DFT results

| formula | space group | functional | result |
|---|---|---|---|
| hexagonal Ir3Nb | P6_3/mmc, hexagonal | GGA-PBEsol | cell volume (Z = 2) 116.9 Å³ |
| Ni7Sn8 | P2/m | r²SCAN | unit cell volume (Z = 1) 255.5 Å³ |
| trigonal BiBaSbSe2 | P3m1, trigonal | r²SCAN | unit cell volume (15 atoms) 497.2 Å³ |
| tetragonal AgPtW | P4/nmm, tetragonal | r²SCAN | unit cell volume 96.28 Å³; number of atoms in the cell 6; volume per atom 16.05 Å³ |
| GeSb2Se2Te2 | Imm2 | PET-OMAD-S (machine-learned potential) | cell volume (14 atoms) 398.1 Å³; volume per atom 28.44 Å³ |
| monoclinic GaN5O14 | C2, monoclinic | r²SCAN+D4 | conventional cell volume (Z = 2) 496.8 Å³ |
| CsZnP | P63/mmc | r²SCAN | cell volume V 169.9 Å³; number of formula units Z 2 |
| Mn2STe | Cm | GGA-PBE | cell volume V 429.6 Å³; number of formula units Z 4 |
| monoclinic Tl2KCsO2 | Cm, monoclinic | r²SCAN+D3(BJ) | cell volume V 310.6 Å³; number of atoms in the cell 12 |
| orthorhombic LiAsF6·H2O | Imma, orthorhombic | r²SCAN+rVV10 | unit cell volume 460.2 Å³; number of formula units Z 4 |
| tetragonal Mo2Ti3 | I4/mmm, tetragonal | r²SCAN+D3(BJ) | cell volume V (Z = 2) 158.6 Å³ |
| monoclinic RuNiNb4 | P2/m, monoclinic | HSE06 | unit cell volume (6 atoms) 96.51 Å³ |
| rhombohedral InAgSTe | R3m, rhombohedral | r²SCAN | unit cell volume (hexagonal axes, 12 atoms) 353.2 Å³ |
| InGa2P3 | Cmc21 | PET-OMAD-S (machine-learned potential) | cell volume V 521.8 Å³; number of formula units Z 4 |
| 8H-ZnS | - | r²SCAN | cell volume V (Z = 8) 312.8 Å³; volume per atom 19.55 Å³ |
| monoclinic IrFeV4Ta2 | Pm, monoclinic | PET-OMat-S (machine-learned potential) | cell volume V (Z = 1) 115.6 Å³; volume per atom 14.45 Å³ |